Calculated properties

## Au₂Mn₂AsSb [#99]
PBEsol results
cell volume V: 105.9 Å³
number of atoms in the cell: 6